DFT results

compound	symmetry	method	result
Mg2Be3S4Se	Imm2	DFT-r2SCAN	unit cell volume 360.9 Å³; number of atoms in the cell 20; volume per atom 18.05 Å³
Tm4Si2O7S3	I4_1/amd, no. 141	DFT-r2SCAN	unit cell volume 1778 Å³; number of atoms in the cell 128
In2Al2SbAs3	R3m, no. 160	PET-OMAD-S (machine-learned potential)	unit cell volume (hexagonal axes) 650.2 Å³; number of formula units Z 3
Ba2Cu3GaSn4	P-4m2, no. 115	DFT-r2SCAN	cell volume V 240.8 Å³; number of atoms in the cell 10
BaCu2Ga2	I4/mmm, no. 139	DFT-r2SCAN	unit cell volume 215.9 Å³; number of formula units Z 2; volume per atom 21.59 Å³
Al2PAs	P-4m2, no. 115	DFT-PBEsol	conventional cell volume (4 atoms) 86.83 Å³
CsMgScBr6	P312	r2SCAN+rVV10	cell volume (9 atoms) 329.0 Å³
GeNCl	Pca2_1, no. 29	rev-vdW-DF2	volume of the unit cell 238.8 Å³; number of formula units Z 4
c-trihafnium tetranitride	-	DFT-r2SCAN	cell volume 301.8 Å³; number of formula units Z 4
Y2Cu3Zn2	C2/m, no. 12	DFT-r2SCAN	unit-cell volume (Z = 2) 246.0 Å³
WTi5	R32, no. 155	DFT-r2SCAN	unit-cell volume (hexagonal axes, 18 atoms) 304.5 Å³
InGaO3	R-3, no. 148	PET-OMat-S (machine-learned potential)	unit cell volume (hexagonal axes) 348.7 Å³; number of atoms in the cell 30; volume per atom 11.62 Å³
Hg2Zn5S6Se	R3m, no. 160	Stillinger-Weber (force field)	volume of the unit cell (hexagonal axes, Z = 3) 906.5 Å³
Ba5W2N7	P-1, no. 2	DFT-r2SCAN	cell volume V 577.6 Å³; number of atoms in the cell 28
Mg3ZnO4	I-43m, no. 217	DFT-r2SCAN	unit cell volume 601.6 Å³; number of formula units Z 8; volume per atom 9.400 Å³
Li2Zn2SiTe5	C2, no. 5	DFT-r2SCAN	conventional cell volume (20 atoms) 583.4 Å³; volume per atom 29.17 Å³
Ba2PbSnO6	P4/mmm, no. 123	PET-OMAD-S (machine-learned potential)	cell volume (10 atoms) 149.6 Å³
zinc blende indium monophosphide	-	GFN1-xTB (tight binding)	cell volume 213.3 Å³; number of atoms in the cell 8; volume per atom 26.66 Å³
indium(II) sulfide	P-6m2, no. 187	MACE-MPA-0+D3(BJ) (machine-learned potential)	volume of the conventional unit cell 215.8 Å³; number of atoms in the cell 8
LaIrAs	I41md	PET-MAD-S 1.6 (machine-learned potential)	unit cell volume (12 atoms) 265.4 Å³
La3RhAl3Sn2	P-62m, no. 189	DFT-PBEsol	cell volume V (Z = 1) 214.9 Å³
platinum dinitride	Pa-3, no. 205	DFT-HSE06	volume of the conventional unit cell 109.4 Å³; number of atoms in the cell 12; volume per atom 9.119 Å³
Cs2Pb2O3	R-3m, no. 166	r2SCAN+rVV10	volume of the unit cell (hexagonal axes) 553.8 Å³; number of atoms in the cell 21
Au3In3N2As2	P4mm, no. 99	DFT-PBE	unit cell volume (10 atoms) 206.4 Å³